Computed values

## AuBaLaTe3 (Cmcm)
DFT-HSE06 results
calculated energy gap: 1.38 eV

## InGaSnO5 (P2/m)
DFT-r2SCAN results
remark: without LO-TO splitting
highest optical phonon frequency at Γ: 771 cm-1

## defect chalcopyrite zinc indium selenide, valence-band holes
r²SCAN + SOC results
peak relaxation-time-normalized power factor at 300 K: 8.3 ×10¹⁰ W/(m K² s)
peak relaxation-time-normalized power factor at 600 K: 29 ×10¹⁰ W/(m K² s)
peak relaxation-time-normalized power factor at 900 K: 52 ×10¹⁰ W/(m K² s)

## Sb3Sr2 (P2_1/c)
DFT-HSE06 results
calculated smallest direct gap: 0.65 eV
calculated Eg (with SOC): 0.44 eV
calculated SOC-corrected minimum direct gap: 0.63 eV

## Ge2Nb2Ti (P4/mbm)
DFT-r2SCAN results
NN Ge–Ge separation: 2.55 angstrom
NN Nb–Ge separation: 2.60 angstrom
NN Ti–Ge separation: 2.65 angstrom

## RbHSO4 (Pc), H vacancy, site 2a at 0.0 0.43 0.3
r²SCAN with HSE06 band edges results
remark: further charges may be stable
ZPL of the conduction-band-to-defect transition (initial charge state 0): 4.32 eV
reorganization energy for electron capture by the q = 0 defect: 1.59 eV
mean phonon energy ħω for electron capture at q = 0: 85 meV
configuration-coordinate crossing-point barrier for electron capture by the 0 charge state: 1.17 eV
peak photon energy emitted if electron capture by the 0 charge state is radiative: 2.73 eV
luminescence band width at 300 K for capture of an electron by the defect with charge 0: 0.90 eV

## MnNbTi (Imma)
DFT-r2SCAN results
μ0M: 0.14 T
spin polarization at the Fermi level: 31 %

## CdTe2Zn (P-4m2)
r²SCAN+rVV10 and r²SCAN results
position of the strongest infrared absorption band: 170 cm-1
IR intensity of the most intense mode: 198 km/mol
ΣI_IR: 524 km/mol
highest longitudinal-optic (LO) polar mode frequency: 191 cm-1

## Sc2Ru3Sn (Cmmm)
DFT-r2SCAN results
K0: 170 GPa

## Y2Fe2Si2C (C2/m)
DFT-r2SCAN results
vibrational Helmholtz free energy at 50 K: 52 meV atom⁻¹
vibrational Helmholtz free energy at 100 K: 50 meV atom⁻¹
vibrational Helmholtz free energy at 200 K: 39 meV atom⁻¹
vibrational Helmholtz free energy at 298 K: 19 meV atom⁻¹
vibrational Helmholtz free energy at 600 K: -82 meV atom⁻¹
vibrational Helmholtz free energy at 1000 K: -272 meV atom⁻¹

## Au4Y (I4/m)
DFT-r2SCAN results
plasma frequency: 4.83 eV
RMS Fermi velocity: 7.41 ×10⁵ m/s
ρλ: 17.5 ×10⁻¹⁶ Ω m²
ωp,min: 4.78 eV
ħω_p (max): 4.86 eV
ρλ along the most favorable axis: 16.7 ×10⁻¹⁶ Ω m²

## B8 baria, substitutional Ni impurity at the Ba site (Ni_Ba)
r²SCAN with HSE06 band edges results
charge-state transition level (−2/−1) referenced to the VBM: 3.40 eV
charge-state transition level (−2/−1) under the CBM: 0.41 eV

## Fm-3m BaF2(110) on Fm-3m ZrO2(110), fit 2
r²SCAN+rVV10 with HSE06 band edges results
valence band discontinuity ΔEv (positive if higher in BaF2): -3.16 eV
conduction band discontinuity ΔEc (positive if higher in BaF2): 0.676 eV

## Cs2Cu2Se4Ti (P4_2/mcm)
r²SCAN+rVV10 results
electron effective mass in the ab plane: 0.83 m₀
electron effective mass along c: 1.9 m₀

## PdSb3Se6 (P2_1/m)
DFT-HSE06 results
calculated energy gap: 0.00 eV

## BrI2PZn3 (Pm)
r²SCAN+rVV10 results
heat of formation: -0.60 eV atom⁻¹

## Sc3RuCoGa4 (P-6), -2.4% biaxial strain in the (0001) plane
DFT-PBEsol results
DOS within ~0.2 eV of EF: 0.592 states/eV per atom
energy relative to the unstrained structure: 10.85 meV atom⁻¹
mean biaxial stress (tension positive): -4.259 GPa

## BNbO4 (I-4)
DFT-HSE06 results
remark: without LO-TO splitting
highest optical phonon frequency at Γ: 1158 cm-1

## Ba3BrH5 (Cmcm)
DFT-r2SCAN results
electron band mass: 0.63 m₀

## NpO4Rb3 (P2/c)
r²SCAN+U results
depth of the opposite-spin VBM below the overall VBM: 1.24 eV
conduction band edge splitting ΔEc between spin channels: 0.56 eV

## AgNi2Pd9 (P4/mmm)
DFT-r2SCAN results
NN Ni–Pd separation: 2.68 angstrom
NN Pd–Pd separation: 2.70 angstrom
NN Pd–Ag separation: 2.75 angstrom

## HfIrZr2 (I-42m)
DFT-r2SCAN results
5d-projected local density of states at the Fermi level per eV per hafnium atom: 0.88
4d-projected local density of states at the Fermi level per eV per zirconium atom: 1.05
5d-projected local density of states at the Fermi level per eV per iridium atom: 0.27

## CuGaSeTe (I2_12_12_1)
r²SCAN + SOC results
remark: The undoped crystal's own electrons and holes change the coefficient by 10 μV/K or more up to 10¹⁸ per cm³ at 600 K and up to 10¹⁹ at 900 K, and the second set's often at heavier doping and lower temperature too. Those values, of which some even have their sign reversed, hang on the gap, and on giving electrons and holes the same relaxation time. r2SCAN usually makes a gap too narrow. HSE06 gives these bands a gap of 1.09 eV
a-axis electrical conductivity per relaxation time σ/τ of the undoped material at 300 K: 0.00012 ×10¹⁸ per Ω m s
a-axis electrical conductivity per relaxation time σ/τ of the undoped material at 600 K: 0.033 ×10¹⁸ per Ω m s
a-axis electrical conductivity per relaxation time σ/τ of the undoped material at 900 K: 0.27 ×10¹⁸ per Ω m s
undoped electrical conductivity over relaxation time along the b axis at 300 K: 0.00011 ×10¹⁸ per Ω m s
undoped electrical conductivity over relaxation time along the b axis at 600 K: 0.029 ×10¹⁸ per Ω m s
undoped electrical conductivity over relaxation time along the b axis at 900 K: 0.25 ×10¹⁸ per Ω m s

## Al3Y3Zn2 (Cmcm)
DFT-r2SCAN results
cell volume per atom: 21.5 Å³ per atom